rhombohedral KErO<sub>2</sub> in No. 166, Er self-interstitial; r²SCAN with HSE06 band edges (remark: further charges may be stable); zero-phonon energy for hole capture at a centre of charge +2 4.24 eV; relaxation energy for hole capture in charge state +2 1.25 eV; average vibrational quantum for hole capture by a center of charge +2 46 meV; S (Huang–Rhys, lower bound) for h⁺ capture at q = +2 27.0; classical barrier for nonradiative hole capture in charge state +2 1.80 eV; peak emission energy E<sub>em</sub> for hole capture at charge +2 (if radiative) 3.00 eV